Simulation summary

## monoclinic Hg3 S1 Se2 Te1 Zn1 (space group Pm, #6)
r2SCAN meta-GGA results
volume of the conventional unit cell: 225.6 Å³
number of formula units Z: 1

## tetragonal intermetallic CaHgSn2 (space group P4/mmm, #123)
DFT (PBE) results
volume of the conventional unit cell: 105.9 Å³
number of formula units Z: 1

## tetragonal manganese rhodium silicide (Mn3Rh4Si) (space group I4/mmm, #139)
r2SCAN meta-GGA results
volume of the conventional unit cell (Z = 2): 216.3 Å³

## monoclinic intermetallic Rb3KMg2Pb2 (space group Pm, #6)
PET-OMAD-S (machine-learned potential) results
volume of the conventional unit cell: 336.5 Å³
number of formula units Z: 1
volume per atom: 42.07 Å³